Computed values

Formula; Space group; Functional; Result
cobalt metastannate; R3c, No. 161; hybrid DFT (HSE06); size of the largest magnetic moment inside any cobalt atomic sphere 2.59 μB
Cu2Pt3O8; P-1; hybrid DFT (HSE06); size of the largest magnetic moment inside any copper atomic sphere 0.71 μB
12R-Rb2LiFeF6; R-3m, No. 166; hybrid DFT (HSE06); size of the largest magnetic moment inside any iron atomic sphere 4.14 μB
MnAl2I2Br6; C2/m, No. 12; hybrid DFT (HSE06); size of the largest magnetic moment inside any manganese atomic sphere 4.57 μB
ludwigite Ni5SnO4(BO3)2; -; hybrid DFT (HSE06); "size of the largest magnetic moment inside any nickel atomic sphere 1.71 μB; size of the largest magnetic moment inside any oxygen atomic sphere 0.12 μB"